Simulation summary

When tetragonal ordered Hf1.5Ti0.5Rh (P4mm, #99) is calculated with DFT (r2SCAN), the states at Fermi level with spin-orbit coupling is 0.64 per eV per atom and the cohesive energy with spin-orbit coupling is 6.17 eV/atom.
When monoclinic Al2 Ba1 Mg3 (C2/m, #12) is calculated with DFT (r2SCAN), the resistivity times mean free path along worst axis is 39.3 ×10⁻¹⁶ Ω m².
We ran r²SCAN+U on monoclinic F2 Fe1 O2 Sb1 (C2/c, #15) and found that its electron density of states mass is 7.4 m_e, its effective density of conduction states at 300 K is 5.1e+20 per cm³, its distance to the next conduction band of its spin is 0.00 eV, its hole mass is 1.8 m_e, its hole density of states mass is 3.7 m_e and its effective density of valence states at 300 K is 1.8e+20 per cm³.
We ran DFT-PBEsol on hexagonal C1 Ge1 Nb1 Zr1 (P-6m2, #187) and found that its elastic constant C33 is 262.8 GPa, its elastic constant C44 is 141.5 GPa, its Poisson's ratio (Hill average) is 0.327, its longitudinal speed of sound in a polycrystal is 6.107 km/s, its transverse speed of sound in a polycrystal is 3.099 km/s and its elastic Debye temperature is 419.4 K.
We ran GW (G0W0@r²SCAN) on cubic ordered Ge0.125Si0.875 (P-43m, #215) and found that its calculated band gap is 1.12 eV.
We ran r²SCAN+rVV10 on rhombohedral Ce1 Rb1 Te2 (R-3m, #166) and found that its net moment is 0.00 μB per atom.
When orthorhombic Ag6 La1 Zn6 (Immm, #71) is calculated with DFT (r2SCAN), the absorption of a small sphere in water (400 to 700 nm) is 22 μm²/μm³ and the absorption of a small sphere in water (700 to 1350 nm) is 3.0 μm²/μm³.
When the (100) surface of Mn2WN3 (Cm) is calculated with DFT (r2SCAN) (remark: perhaps lowered by a distortion), the surface energy is 1.20 J/m².
We ran r²SCAN+rVV10 on monoclinic Br2 Cl4 Os1 Tl2 (C2/m, #12) and found that its electron density of states mass is 6.1 m_e, its effective density of conduction states at 300 K is 3.8e+20 per cm³, its distance to the next conduction band of its spin is 0.04 eV, its hole mass is 3.7 m_e, its hole density of states mass is 4.6 m_e and its effective density of valence states at 300 K is 2.4e+20 per cm³.
We ran DFT (r2SCAN) on the (11-21) surface of trigonal dimolybdenum carbide (Mo2C) (P-31m, #162) (top layer C, then 3 Mo) and found that its work function is 4.72 eV. In the lab, Mo2C (phase not stated) shows a work function of 4.74 eV.
We ran DFT (r2SCAN) on cubic Al1 Hf1 Mo1 Nb1 (F-43m, #216) and found that its electrons per atom (filled shells, Al 3p) is 2.3 and its band centre from the Fermi level (filled shells, Al 3p) is -2.73 eV.
When the cubic Al1 Au2 Hf1 (311) surface (Fm-3m, #225) is calculated with DFT-PBEsol, the surface energy is 1.51 J/m².
We ran RPA+ on HSE06's orbitals on O vacancy hopping in monoclinic hafnia (+2 charge state) (remark: not checked against measurements) and found that its migration barrier (one hop, over the shortest distance, 2.53 Å) is 0.87 eV.
When orthorhombic Ge1 H2 S3 (Imm2, #44) is calculated with r²SCAN+rVV10 shifted to the HSE06 gap, the calculated onset above band gap is 0.40 eV, the onset of direct absorption at 10 per μm is 4.86 eV, the direct absorption at 589 nm is 0.00 per μm and the efficiency of an ideal solar cell 0.5 μm thick by direct absorption is 7.1 %.
We ran DFT (r2SCAN) on hexagonal Au3 Mg3 Sr1 (P63/m, #176) and found that its colour CIELAB (L*) is 89, its colour CIELAB (a*) is -2, its colour CIELAB (b*) is 7 and its colour CIELAB (C*) is 7.
We ran r²SCAN+rVV10 with HSE06 band edges on the gallium selenide/mercuric iodide vdW heterojunction (remark: this method failed a lab check: barrier for holes) and found that its hole barrier from the lower sheet into the upper is -0.0919 eV.